Computed values

According to DFT-r2SCAN, Sc2Ni2Sn in #71 has a Ni NQCC (absolute value) of 24.4 MHz, a highest Ni NQR frequency of 12.9 MHz, a V_zz(Sn) of 9.56 ×10²¹ V/m² and an EFG asymmetry parameter η at the Sn site of 0.40.
At the r²SCAN+U level, BaGd2CoO5 in #71 shows a theoretical minimum direct energy gap of 2.33 eV.